1. tetragonal ClNiO3Sr2(100) surface in P4/nmm, no. 129, 3.8 Å film: PBEsol density of states within about 0.2 eV of the Fermi level 0.355 states/eV per atom, spin polarisation near the Fermi level 5.78 %, largest spin moment on one atom 0.731 μB
2. tetragonal As3Ni12Zn in P4/mmm, no. 123: r²SCAN states at the Fermi level 0.64 per eV per atom
3. orthorhombic Co6FeTi5 in Immm, no. 71: r²SCAN mean Bader basin volume (Ti) 9.7 Å³, mean Bader basin volume (Fe) 12.5 Å³, mean Bader basin volume (Co) 15.8 Å³
4. rhombohedral Br2CY2 in R-3m, no. 166: r2SCAN+rVV10 shifted to the HSE06 gap refractive index at long wavelengths 2.59, electronic permittivity 6.69, refractive index at 589 nm 2.56, birefringence at long wavelengths 0.273, birefringence at 589 nm 0.083, onset of direct absorption at 1 per μm 1.66 eV
5. ScZr4Rh in C2/m: r²SCAN mean Bader charge (Sc) 1.35 e, mean Bader charge (Zr) 0.26 e, mean Bader charge (Rh) -2.40 e
6. orthorhombic NiSiTe in Pca2_1, no. 29: r²SCAN elastic constant (C44) 48.3 GPa, elastic constant (C55) 63.1 GPa, elastic constant (C66) 43.7 GPa
7. rhombohedral BiSc2Te in R3m, no. 160: r2SCAN+rVV10 net spin moment (with spin-orbit coupling) 0.64 μB per formula unit
8. Mg2TeSe in Cm, at 300 K: r2SCAN+rVV10 frequency below which heat is carried in 100 nm grains (50%) 54 cm-1, frequency below which heat is carried in 100 nm grains (90%) 100 cm-1
9. monoclinic GeNiP3 in Cc, no. 9: r²SCAN wavelength (dip in reflectance) 410 nm, reflectance (dip in reflectance) 42 %
10. La2Ir7Al12 in P-6: r²SCAN colour CIELAB (L*) 75, colour CIELAB (a*) 1, colour CIELAB (b*) 3, colour CIELAB (C*) 3
11. AgInSn in P2/m: r²SCAN density of states within about 0.4 eV of the Fermi level 0.348 states/eV per atom
12. orthorhombic In4Pd5Sr2 in Fmmm, no. 69: r²SCAN quadrupole coupling size (In) 262 MHz, highest NQR line (In) 43.0 MHz
13. orthorhombic CNb4Sn2 in Pbam, no. 55: r²SCAN formation energy -0.32 eV/atom
14. rhombohedral Ca2Ir3Np in R-3m, no. 166: r²SCAN mean Bader basin volume (Ca) 12.8 Å³, mean Bader basin volume (Np) 19.6 Å³, mean Bader basin volume (Ir) 24.4 Å³
15. orthorhombic lithium vanadyl phosphate in Pnma, no. 62, at 600 K: r2SCAN+U lattice thermal conductivity 2.3 W/(m K), isotopically pure lattice thermal conductivity 2.3 W/(m K), lattice thermal conductivity in 100 nm grains 2.1 W/(m K), lattice thermal diffusivity 0.66 mm²/s, isochoric heat capacity 3.45 MJ/(m³ K), heat capacity weighted anharmonic linewidth percent of frequency 7.6
16. monoclinic Br6SrU in C2/c, no. 15: r2SCAN+rVV10 electron density of states mass 16 m_e, effective density of conduction states at 300 K 1.6e+21 per cm³, distance to the next conduction band of its spin 0.00 eV, distance to the conduction bottom of the other spin 0.95 eV, hole density of states mass 18 m_e, effective density of valence states at 300 K 1.9e+21 per cm³
17. monoclinic CaO7V5 in P2_1/c, no. 14: r2SCAN+U electrons per atom (filled shells, V 3d) 3.4, band centre from the valence band top (filled shells, V 3d) -2.37 eV, electrons per atom (filled shells, O 2p) 5.1, band centre from the valence band top (filled shells, O 2p) -5.44 eV
18. monoclinic Hf3O8Sr2 in C2/m, no. 12, F_O, site 8j at 0.1 0.22 0.89: r2SCAN with HSE06 band edges (remark: further charges may be stable) transition level above valence band (+1/0) 5.12 eV, transition level below conduction band (+1/0) 0.83 eV
19. amorphous Si73Al27 oxynitride with 63% N: r2SCAN+rVV10 (remark: a learned potential made the glass; this method failed its lab check; its conductivities tend to be low) Allen-Feldman thermal conductivity (600 K) 1.68 W/(m K)
20. Ta(110) on Ca-ended CaSnO3(010) (orthorhombic perovskite structure): r2SCAN+rVV10 spacing 2.34 Å
21. breithauptite (nickel antimonide): r²SCAN density 8.75 g/cm³, energy above competing phases -76 meV/atom, cohesive energy 3.85 eV/atom, states at Fermi level 0.43 per eV per atom [experiment: density = 8.74 g/cm³ (hexagonal, 298 K)]
22. tetragonal Ir2Nb5Ti in P-4m2, no. 115: r²SCAN bulk modulus 227 GPa
23. orthorhombic AgCaSb in Pnma, no. 62: HSE06 with spin–orbit coupling undoped Seebeck coefficient (300 K) 251 μV/K, undoped Seebeck coefficient (600 K) 97 μV/K, undoped Seebeck coefficient (900 K) 41 μV/K
24. FePd9Au2 in P4/mmm: r²SCAN formation energy -0.10 eV/atom